Calculated properties

formula & symmetry & functional & mean imaginary dielectric constant ε₂ due to interband transitions at wavelengths of 800 to 2500 nm \\
\hline
BaRhAl$_{4}$Si$_{2}$ & P4/mmm, tetragonal & r²SCAN & 28 \\